When MgZnZrO4 (Imma) (at 600 K) is calculated with DFT (r2SCAN), the phonon frequency below which 50% of the heat is carried is 68 cm⁻¹ and the phonon frequency below which 90% of the heat is carried is 220 cm⁻¹. When C1 Ga3 N3 Si1 (Pm, No. 6) (300 K) is calculated with DFT (r2SCAN), the phonon frequency below which 50% of the heat is carried is 81 cm⁻¹ and the phonon frequency below which 90% of the heat is carried is 187 cm⁻¹. When double perovskite Sr2FeSbO6 (P2_1/c, No. 14) (300 K) is calculated with r2SCAN+U, the phonon frequency below which 50% of the heat is carried is 84 cm⁻¹ and the phonon frequency below which 90% of the heat is carried is 327 cm⁻¹. When Fe1 N3 Sr3 (Cmcm, No. 63) (600 K) is calculated with DFT (r2SCAN), the phonon frequency below which 50% of the heat is carried is 48 cm⁻¹ and the phonon frequency below which 90% of the heat is carried is 143 cm⁻¹. We ran DFT (r2SCAN) on Cu1 Rh1 Se4 Sn1 (Imma, No. 74) (600 K) and found that its phonon frequency below which 50% of the heat is carried is 33 cm⁻¹ and its phonon frequency below which 90% of the heat is carried is 76 cm⁻¹. When As2 Ba1 O6 (P-31m, No. 162) (600 K) is calculated with DFT (r2SCAN), the phonon frequency below which 50% of the heat is carried is 96 cm⁻¹ and the phonon frequency below which 90% of the heat is carried is 362 cm⁻¹. When Ce1 N2 Sr1 (R-3m, No. 166) (300 K) is calculated with DFT (r2SCAN), the phonon frequency below which 50% of the heat is carried is 82 cm⁻¹ and the phonon frequency below which 90% of the heat is carried is 184 cm⁻¹. When Bi1 O3 Y1 (C2/c, No. 15) (600 K) is calculated with DFT (r2SCAN), the phonon frequency below which 50% of the heat is carried is 47 cm⁻¹ and the phonon frequency below which 90% of the heat is carried is 229 cm⁻¹. When Mn1 O6 Sm2 Ti1 (P2_1/c, No. 14) (600 K) is calculated with r2SCAN+U, the phonon frequency below which 50% of the heat is carried is 53 cm⁻¹ and the phonon frequency below which 90% of the heat is carried is 198 cm⁻¹. We ran r2SCAN+U on Ba4Mn2O7 (Cmce) (at 600 K) and found that its phonon frequency below which 50% of the heat is carried is 49 cm⁻¹ and its phonon frequency below which 90% of the heat is carried is 137 cm⁻¹. When Ca2Nb2O7 (calcium pyroniobate) (P-1, No. 2) (600 K) is calculated with DFT (r2SCAN), the phonon frequency below which 50% of the heat is carried is 53 cm⁻¹ and the phonon frequency below which 90% of the heat is carried is 384 cm⁻¹. When Al2 Se4 Sr1 (Cccm, No. 66) (300 K) is calculated with r2SCAN+rVV10, the phonon frequency below which 50% of the heat is carried is 47 cm⁻¹ and the phonon frequency below which 90% of the heat is carried is 155 cm⁻¹. When Cr2P4O13 (P21/c) (at 300 K) is calculated with r2SCAN+U, the phonon frequency below which 50% of the heat is carried is 64 cm⁻¹ and the phonon frequency below which 90% of the heat is carried is 239 cm⁻¹. When ZnS (zinc sulfide) (P3m1, No. 156) (600 K) is calculated with DFT (r2SCAN), the phonon frequency below which 50% of the heat is carried is 48 cm⁻¹ and the phonon frequency below which 90% of the heat is carried is 109 cm⁻¹. When Li4As2O7 (lithium pyroarsenate) (P-1, No. 2) (600 K) is calculated with DFT (r2SCAN), the phonon frequency below which 50% of the heat is carried is 53 cm⁻¹ and the phonon frequency below which 90% of the heat is carried is 230 cm⁻¹. When Bi2 I1 Lu1 O4 (P4/mmm, No. 123) (300 K) is calculated with DFT (r2SCAN), the phonon frequency below which 50% of the heat is carried is 64 cm⁻¹ and the phonon frequency below which 90% of the heat is carried is 291 cm⁻¹. When Ba1 Li2 Mn1 O8 V2 (P-3, No. 147) (300 K) is calculated with r2SCAN+U, the phonon frequency below which 50% of the heat is carried is 55 cm⁻¹ and the phonon frequency below which 90% of the heat is carried is 232 cm⁻¹. When Ga4 O7 Sn1 (Pmn2_1, No. 31) (300 K) is calculated with DFT (r2SCAN), the phonon frequency below which 50% of the heat is carried is 39 cm⁻¹ and the phonon frequency below which 90% of the heat is carried is 167 cm⁻¹. When Cu2FeSnS4 (I-42m) (at 300 K) is calculated with DFT (r2SCAN), the phonon frequency below which 50% of the heat is carried is 40 cm⁻¹ and the phonon frequency below which 90% of the heat is carried is 69 cm⁻¹. When TaO2 (tantalum dioxide) (I4_1/a, No. 88) (600 K) is calculated with DFT (r2SCAN), the phonon frequency below which 50% of the heat is carried is 70 cm⁻¹ and the phonon frequency below which 90% of the heat is carried is 235 cm⁻¹. We ran DFT (r2SCAN) on O2 Rb1 Sb1 (C2/c, No. 15) (300 K) and found that its phonon frequency below which 50% of the heat is carried is 43 cm⁻¹ and its phonon frequency below which 90% of the heat is carried is 323 cm⁻¹. When rutile-type cobalt(II) fluoride (600 K) is calculated with r2SCAN+U, the phonon frequency below which 50% of the heat is carried is 94 cm⁻¹ and the phonon frequency below which 90% of the heat is carried is 222 cm⁻¹. We ran DFT (r2SCAN) on Zn2TaN3 (Cmc21) (at 300 K) and found that its phonon frequency below which 50% of the heat is carried is 61 cm⁻¹ and its phonon frequency below which 90% of the heat is carried is 143 cm⁻¹. We ran r2SCAN+rVV10 on NaPrTe2 (Fd-3m) (at 300 K) and found that its phonon frequency below which 50% of the heat is carried is 26 cm⁻¹ and its phonon frequency below which 90% of the heat is carried is 89 cm⁻¹.